1. PtRhNiTi [No. 47]: r²SCAN maximum ρλ over the transport axes 21.2 ×10⁻¹⁶ Ω m², current spin polarization -26 %
2. Ir$_{2}$RhMn [No. 139]: r²SCAN maximum ρλ over the transport axes 11.2 ×10⁻¹⁶ Ω m²
3. Rh$_{2}$CaSiP [No. 107]: r²SCAN maximum ρλ over the transport axes 16.1 ×10⁻¹⁶ Ω m²
4. Au$_{2}$Ag$_{5}$Ba$_{4}$ [No. 10]: r²SCAN maximum ρλ over the transport axes 101 ×10⁻¹⁶ Ω m²